According to MS2, Pd3Ir [Pm-3m] has a volume of the unit cell (Z = 1) of 57.52 Å³.

According to PET-OMat-S+D3(BJ) (machine-learned potential), Sc2YH3I6 [Cm] has a volume of the unit cell (Z = 2) of 572.0 Å³ and a volume per atom of 23.83 Å³.

At the r2SCAN level, Pb4Ni3 [C2/m] shows a volume of the unit cell of 280.2 Å³, a number of formula units Z of 2 and a volume per atom of 20.02 Å³.

At the HSE06 level, IrCrTeO6 [P42nm] shows a volume of the unit cell (Z = 2) of 192.1 Å³.

According to r²SCAN+rVV10, Np2LiKCl8 [P-1] has a volume of the unit cell of 347.0 Å³ and a number of formula units Z of 1.

According to r2SCAN, Pt2NiW [I4/mmm] has a volume of the unit cell (Z = 2) of 112.4 Å³.

According to PBE, Mn3FeAs4 [Pm] has a volume of the unit cell of 112.4 Å³ and a number of formula units Z of 1.

At the mBEEF level, La3GeN2 [I4/mmm] shows a volume of the unit cell (Z = 2) of 283.5 Å³.

At the HSE06 level, Ag2Sc3Mg [P4/mmm] shows a volume of the unit cell of 128.0 Å³ and a number of formula units Z of 1.

At the LAK level, Cd4As2Br3 [Pa-3] shows a volume of the unit cell (72 atoms) of 2193 Å³.

At the PBEsol level, Zn3Cd2MgO6 [Cm] shows a volume of the unit cell of 316.0 Å³, a number of atoms in the cell of 24 and a volume per atom of 13.17 Å³.

At the r²SCAN+rVV10 level, AuGeP [P213] shows a volume of the unit cell of 216.0 Å³ and a number of formula units Z of 4.